Computed values

- PdAu$_{6}$ (R$\bar{3}$m): r2SCAN ε$_{2}$ at 0.5 eV excluding the intraband (Drude) term 47, ε$_{2}$ at 0.75 eV excluding the intraband (Drude) term 16, ε$_{2}$ at 1 eV excluding the intraband (Drude) term 12, ε$_{2}$ at 1.25 eV excluding the intraband (Drude) term 11, ε$_{2}$ at 1.5 eV excluding the intraband (Drude) term 10, ε$_{2}$ at 2 eV excluding the intraband (Drude) term 10
- La3Cu2Sn4 (C2/m): r2SCAN ε$_{2}$ at 3 eV excluding the intraband (Drude) term 15, ε$_{2}$ at 5 eV excluding the intraband (Drude) term 9.2
- Pd6CuSb (P4/mmm): r2SCAN ε$_{2}$ at 0.5 eV excluding the intraband (Drude) term 111, ε$_{2}$ at 0.75 eV excluding the intraband (Drude) term 62, ε$_{2}$ at 1 eV excluding the intraband (Drude) term 40, ε$_{2}$ at 1.25 eV excluding the intraband (Drude) term 30, ε$_{2}$ at 1.5 eV excluding the intraband (Drude) term 28, ε$_{2}$ at 2 eV excluding the intraband (Drude) term 23
- Zr$_{3}$CNS (P$\bar{3}$m1): r2SCAN ε$_{2}$ at 3 eV excluding the intraband (Drude) term 5.9, ε$_{2}$ at 5 eV excluding the intraband (Drude) term 7.0
- CrPdPt2 (P4/mmm): r2SCAN ε$_{2}$ at 3 eV excluding the intraband (Drude) term 12, ε$_{2}$ at 5 eV excluding the intraband (Drude) term 7.3
- MgZn$_{6}$Ga (Pmm2): r2SCAN ε$_{2}$ at 0.5 eV excluding the intraband (Drude) term 124, ε$_{2}$ at 0.75 eV excluding the intraband (Drude) term 68, ε$_{2}$ at 1 eV excluding the intraband (Drude) term 50, ε$_{2}$ at 1.25 eV excluding the intraband (Drude) term 51, ε$_{2}$ at 1.5 eV excluding the intraband (Drude) term 47, ε$_{2}$ at 2 eV excluding the intraband (Drude) term 30
- Zr$_{5}$TiN$_{6}$ (C2/m): r2SCAN ε$_{2}$ at 0.5 eV excluding the intraband (Drude) term 19, ε$_{2}$ at 0.75 eV excluding the intraband (Drude) term 6.5, ε$_{2}$ at 1 eV excluding the intraband (Drude) term 3.5, ε$_{2}$ at 1.25 eV excluding the intraband (Drude) term 2.3, ε$_{2}$ at 1.5 eV excluding the intraband (Drude) term 2.0, ε$_{2}$ at 2 eV excluding the intraband (Drude) term 1.8
- IrPdZnGa (P4mm): r2SCAN ε$_{2}$ at 0.5 eV excluding the intraband (Drude) term 24, ε$_{2}$ at 0.75 eV excluding the intraband (Drude) term 16, ε$_{2}$ at 1 eV excluding the intraband (Drude) term 18, ε$_{2}$ at 1.25 eV excluding the intraband (Drude) term 21, ε$_{2}$ at 1.5 eV excluding the intraband (Drude) term 20, ε$_{2}$ at 2 eV excluding the intraband (Drude) term 15
- ZrNbNiSi$_{2}$ (C2/m): r2SCAN ε$_{2}$ at 0.5 eV excluding the intraband (Drude) term 46, ε$_{2}$ at 0.75 eV excluding the intraband (Drude) term 37, ε$_{2}$ at 1 eV excluding the intraband (Drude) term 31, ε$_{2}$ at 1.25 eV excluding the intraband (Drude) term 27, ε$_{2}$ at 1.5 eV excluding the intraband (Drude) term 23, ε$_{2}$ at 2 eV excluding the intraband (Drude) term 19
- Sc2Ag8Zn (C2/m): r2SCAN ε$_{2}$ at 0.5 eV excluding the intraband (Drude) term 76, ε$_{2}$ at 0.75 eV excluding the intraband (Drude) term 44, ε$_{2}$ at 1 eV excluding the intraband (Drude) term 29, ε$_{2}$ at 1.25 eV excluding the intraband (Drude) term 20, ε$_{2}$ at 1.5 eV excluding the intraband (Drude) term 19, ε$_{2}$ at 2 eV excluding the intraband (Drude) term 14
- La2RhSn8 (P4/mmm): r2SCAN ε$_{2}$ at 0.5 eV excluding the intraband (Drude) term 105, ε$_{2}$ at 0.75 eV excluding the intraband (Drude) term 73, ε$_{2}$ at 1 eV excluding the intraband (Drude) term 80, ε$_{2}$ at 1.25 eV excluding the intraband (Drude) term 58, ε$_{2}$ at 1.5 eV excluding the intraband (Drude) term 41, ε$_{2}$ at 2 eV excluding the intraband (Drude) term 26
- ZrZn$_{8}$ (I4/mmm): r2SCAN ε$_{2}$ at 0.5 eV excluding the intraband (Drude) term 54, ε$_{2}$ at 0.75 eV excluding the intraband (Drude) term 35, ε$_{2}$ at 1 eV excluding the intraband (Drude) term 37, ε$_{2}$ at 1.25 eV excluding the intraband (Drude) term 47, ε$_{2}$ at 1.5 eV excluding the intraband (Drude) term 37, ε$_{2}$ at 2 eV excluding the intraband (Drude) term 29
- Sc$_{3}$Ni$_{4}$Zn (R$\bar{3}$m): r2SCAN ε$_{2}$ at 3 eV excluding the intraband (Drude) term 12, ε$_{2}$ at 5 eV excluding the intraband (Drude) term 11
- Sr3Ge2Si2 (C2/m): r2SCAN ε$_{2}$ at 0.5 eV excluding the intraband (Drude) term 14, ε$_{2}$ at 0.75 eV excluding the intraband (Drude) term 21, ε$_{2}$ at 1 eV excluding the intraband (Drude) term 17, ε$_{2}$ at 1.25 eV excluding the intraband (Drude) term 12, ε$_{2}$ at 1.5 eV excluding the intraband (Drude) term 14, ε$_{2}$ at 2 eV excluding the intraband (Drude) term 11
- ScGaGe (Cmcm): r2SCAN ε$_{2}$ at 0.5 eV excluding the intraband (Drude) term 75, ε$_{2}$ at 0.75 eV excluding the intraband (Drude) term 56, ε$_{2}$ at 1 eV excluding the intraband (Drude) term 39, ε$_{2}$ at 1.25 eV excluding the intraband (Drude) term 28, ε$_{2}$ at 1.5 eV excluding the intraband (Drude) term 24, ε$_{2}$ at 2 eV excluding the intraband (Drude) term 21
- Mg5AgGa6 (Immm): r2SCAN ε$_{2}$ at 3 eV excluding the intraband (Drude) term 12, ε$_{2}$ at 5 eV excluding the intraband (Drude) term 2.3
- NbPd$_{5}$As (P4/mmm): r2SCAN ε$_{2}$ at 3 eV excluding the intraband (Drude) term 21, ε$_{2}$ at 5 eV excluding the intraband (Drude) term 7.8
- Y3AsP2 (P-3m1): r2SCAN ε$_{2}$ at 3 eV excluding the intraband (Drude) term 9.3, ε$_{2}$ at 5 eV excluding the intraband (Drude) term 8.9
- Ta$_{3}$Nb$_{4}$In (P4/mmm): r2SCAN ε$_{2}$ at 0.5 eV excluding the intraband (Drude) term 89, ε$_{2}$ at 0.75 eV excluding the intraband (Drude) term 49, ε$_{2}$ at 1 eV excluding the intraband (Drude) term 51, ε$_{2}$ at 1.25 eV excluding the intraband (Drude) term 42, ε$_{2}$ at 1.5 eV excluding the intraband (Drude) term 31, ε$_{2}$ at 2 eV excluding the intraband (Drude) term 21
- Ba2Pt3AuIn4 (P-4m2): r2SCAN ε$_{2}$ at 3 eV excluding the intraband (Drude) term 7.2, ε$_{2}$ at 5 eV excluding the intraband (Drude) term 5.0
- YMg$_{6}$Ni$_{6}$ (Immm): r2SCAN ε$_{2}$ at 3 eV excluding the intraband (Drude) term 14, ε$_{2}$ at 5 eV excluding the intraband (Drude) term 4.1
- VSe$_{2}$ (P6$_{3}$/mmc): r2SCAN+rVV10 ε$_{2}$ at 0.5 eV excluding the intraband (Drude) term 8.1, ε$_{2}$ at 0.75 eV excluding the intraband (Drude) term 6.5, ε$_{2}$ at 1 eV excluding the intraband (Drude) term 11, ε$_{2}$ at 1.25 eV excluding the intraband (Drude) term 13, ε$_{2}$ at 1.5 eV excluding the intraband (Drude) term 17, ε$_{2}$ at 2 eV excluding the intraband (Drude) term 13
- TiFePd$_{2}$ (P4/mmm): r2SCAN ε$_{2}$ at 3 eV excluding the intraband (Drude) term 16, ε$_{2}$ at 5 eV excluding the intraband (Drude) term 7.5
- Zr3RhPdAuZn3 (P-6): r2SCAN ε$_{2}$ at 3 eV excluding the intraband (Drude) term 13, ε$_{2}$ at 5 eV excluding the intraband (Drude) term 9.2